Computed values

* tetragonal CNTiV (space group P4/mmm): GGA-PBE unit-cell volume 37.59 Å³, number of formula units Z 1
* triclinic Ca23HfO48PoW7 (space group P-1): r²SCANh unit-cell volume (Z = 1) 1031 Å³
* orthorhombic Co3FeP2 (space group Pmn2_1): r²SCAN unit-cell volume 128.5 Å³, number of formula units Z 2, volume per atom 10.71 Å³
* orthorhombic Cr2NbTaV2 (space group Imm2): r²SCAN unit-cell volume 172.0 Å³, number of atoms in the cell 12, volume per atom 14.34 Å³
* Ti3ZnC2 (space group P63/mmc): GGA-PBEsol unit-cell volume 147.4 Å³, number of atoms in the cell 12, volume per atom 12.28 Å³
* cubic FeGeIr2 (space group Fm-3m): r²SCAN unit-cell volume 222.4 Å³, number of atoms in the cell 16
* spinel CdS4Y2 (space group Fd-3m): r²SCAN unit-cell volume (56 atoms) 1424 Å³
* orthorhombic LuSn3 (space group Cmcm): r²SCAN unit-cell volume (Z = 4) 412.0 Å³, volume per atom 25.75 Å³
* InTaNi2 (space group P4/mmm): HSE unit-cell volume 59.83 Å³, number of formula units Z 1
* hexagonal GeN2SbTi4 (space group P-6m2): r²SCAN unit-cell volume 109.6 Å³, number of atoms in the cell 8
* cubic CdMgSn (space group F-43m): r²SCAN unit-cell volume 312.7 Å³, number of atoms in the cell 12, volume per atom 26.06 Å³
* trigonal GaITe (space group P3m1): r²SCAN+D4 unit-cell volume 105.6 Å³, number of atoms in the cell 3
* trigonal N2Sn2TiY3 (space group P3m1): r²SCAN unit-cell volume (Z = 1) 152.1 Å³
* Sc3Cu4Si4 (space group Immm): r²SCAN unit-cell volume 328.0 Å³, number of atoms in the cell 22, volume per atom 14.91 Å³
* TiFe3 (space group Pm-3m): MS-B86bl (remark: doubtful) unit-cell volume (Z = 1) 49.79 Å³, volume per atom 12.45 Å³
* MnO(SeO4) (space group C2/c): r²SCAN+U unit-cell volume (28 atoms) 336.0 Å³, volume per atom 12.00 Å³